r²SCAN gives LaCuGe (space group P63/mmc) a magnitude of the Cu quadrupole coupling constant of 48.0 MHz, a maximum copper nuclear quadrupole resonance (NQR) frequency of 24.0 MHz, an EFG Vzz (Ge) of -2.78 ×10²¹ V/m², a ηQ(Ge) of 0.00, a magnitude of the Ge quadrupole coupling constant of 13.2 MHz and a maximum germanium nuclear quadrupole resonance (NQR) frequency of 2.20 MHz.

r2SCAN+rVV10 gives LaGdO2I2 (space group P4mm) a magnitude of the Gd quadrupole coupling constant of 565 MHz, a maximum gadolinium nuclear quadrupole resonance (NQR) frequency of 283 MHz, an EFG Vzz (O) of -1.17 ×10²¹ V/m², a ηQ(O) of 0.35, a magnitude of the O quadrupole coupling constant of 0.723 MHz and a maximum oxygen nuclear quadrupole resonance (NQR) frequency of 0.212 MHz.

r²SCAN gives SrRuIr2Ga4 (space group R-3m) a magnitude of the Ru quadrupole coupling constant of 33.4 MHz and a maximum ruthenium nuclear quadrupole resonance (NQR) frequency of 10.0 MHz.

r²SCAN gives La2MnInS5 (space group Cmc21) a magnitude of the In quadrupole coupling constant of 35.9 MHz and a maximum indium nuclear quadrupole resonance (NQR) frequency of 5.98 MHz.

r²SCAN predicts that LiScSiO4 (space group Pnma) has a magnitude of the Sc quadrupole coupling constant of 18.7 MHz, a maximum scandium nuclear quadrupole resonance (NQR) frequency of 3.91 MHz, an EFG Vzz (Si) of -2.56 ×10²¹ V/m² and a ηQ(Si) of 0.86.

r²SCAN gives NiRu2Al3 (space group Cmmm) a magnitude of the Ru quadrupole coupling constant of 19.0 MHz and a maximum ruthenium nuclear quadrupole resonance (NQR) frequency of 5.69 MHz.

r²SCAN gives CaNb3S6 (space group P6322) a magnitude of the S quadrupole coupling constant of 4.15 MHz and a maximum sulfur nuclear quadrupole resonance (NQR) frequency of 2.14 MHz.

r²SCAN predicts that Zn2ScO2(PO4) (space group C2/c) has a magnitude of the Sc quadrupole coupling constant of 29.1 MHz, a maximum scandium nuclear quadrupole resonance (NQR) frequency of 6.17 MHz, an EFG Vzz (P) of 0.95 ×10²¹ V/m² and a ηQ(P) of 0.51.

r²SCAN gives Na2CrIr2S6 (space group C2/m) a magnitude of the Cr quadrupole coupling constant of 5.62 MHz and a maximum chromium nuclear quadrupole resonance (NQR) frequency of 2.99 MHz.

r²SCAN predicts that SrCu2Sb2 (space group I4/mmm) has a magnitude of the Cu quadrupole coupling constant of 3.03 MHz, a maximum copper nuclear quadrupole resonance (NQR) frequency of 1.52 MHz, an EFG Vzz (Sb) of 25.5 ×10²¹ V/m², a ηQ(Sb) of 0.00, a magnitude of the Sb quadrupole coupling constant of 335 MHz and a maximum antimony nuclear quadrupole resonance (NQR) frequency of 100 MHz.

r2SCAN+rVV10 predicts that C17H12FNO (space group P-1) has a magnitude of the N quadrupole coupling constant of 3.42 MHz, a maximum nitrogen nuclear quadrupole resonance (NQR) frequency of 2.91 MHz, an EFG Vzz (F) of 27.2 ×10²¹ V/m² and a ηQ(F) of 0.15.

r2SCAN+U gives In2Cr2F7 (space group Cmmm) a magnitude of the Cr quadrupole coupling constant of 36.3 MHz and a maximum chromium nuclear quadrupole resonance (NQR) frequency of 18.9 MHz.